At the r2SCAN+rVV10 with HSE06 band edges level, B(i) in rhombohedral germanium telluride (remark: further charges may be stable) shows a no-phonon line energy for electron trapping by the defect in charge state 0 of 0.48 eV, a reorganization energy for electron capture by the q = 0 defect of 0.09 eV, a mean energy of the phonons coupled to electron capture by a center of charge 0 of 16 meV, a lower-bound Huang-Rhys factor for capture of an electron by the defect with charge 0 of 5.3 and an emission maximum assuming radiative electron capture by a center of charge 0 of 0.39 eV.

According to strained cells' stresses (r2SCAN), Mg3ZnTe4 in I-42m, #121 (temperature: 900, bands: hse06, carriers: holes, doping: 19) has an AMSET input longitudinal modulus of 61 GPa.

At the SevenNet-l3i5 (machine-learned potential) level, MgSc2GeO6 in P-3m1, #164 (-0.8% equibiaxial strain in (0001)) shows a minimum optical phonon frequency ω_min at the Γ point (imaginary modes negative) of 46.07 cm^-1.

According to r²SCAN, Na2GeSiS4 in Pmn21, #31 has a me*[100] of 0.37 m₀, an electron mass parallel to the b-axis of 0.63 m₀ and a c-axis electron effective mass of 1.2 m₀.

According to r2SCAN+rVV10 shifted to the HSE06 gap, Fr2AgGaCl6 in Fm-3m has a n∞ of 1.90, a clamped-ion dielectric permittivity ε(∞) of 3.63, an index of refraction n for 589 nm light of 1.96, a threshold energy for direct absorption of 1 per micrometer of 3.07 eV, a theoretical onset–gap separation (E_onset − E_gap) of 0.73 eV and a threshold energy for direct absorption of 10 per micrometer of 4.24 eV.

According to r²SCAN, Sr10Mg5W3Mo2O30 in I4/m, #87 has a r2SCAN-calculated gap in the absence of spin-orbit effects of 2.68 eV.

According to r2SCAN+rVV10, P63/mmc Sc2O2S(0001) on P42/mnm SnO2(110) has a work of separation W_sep of 0.860 J m-2, a shortest nearest-neighbor distance across the interface of 2.18 angstrom and an interface dipole potential of -0.443 eV.

At the r²SCAN level, Ca3Hg2 in P4/mbm, #127 shows a crystallographic density Dx of 5.74 g cm⁻³, an E_compound − E_competing phases of -1 meV/atom, a cohesive energy (E_coh) of 1.95 eV per atom and a density of states at the Fermi level of 0.72 per eV per atom.

According to HSE06, Cs2MoBr4Cl2 in C2/m, #12 has a theoretical Eg (direct) of 1.37 eV.

According to r²SCAN, Pd8Ga2Sn in C2/m, #12 has a Pd 4d PDOS per atom integrated over occupied states of 9.3, an occupied Pd 4d band centre relative to EF of -2.88 eV, a Ga 4s PDOS per atom integrated over occupied states of 1.1, an occupied Ga 4s band centre relative to EF of -7.13 eV, a Ga 4p PDOS per atom integrated over occupied states of 2.0 and an occupied Ga 4p band centre relative to EF of -3.90 eV.

At the r²SCAN level, CaAgAuGa2 in Imm2, #44 shows a real part of the dielectric function at 633 nm of -8.5 and an imaginary dielectric function ε2(633 nm) of 21.

At the r²SCAN level, PdGe in R-3m shows a crystallographic density Dx of 8.505 g cm⁻³, an average distance from each atom to its closest neighbor of 2.487 angstrom, a cell length a of 4.053 angstrom, a length of lattice vector c of 14.74 angstrom and a mean Pd-site bond distance (CN = 7) of 2.626 angstrom.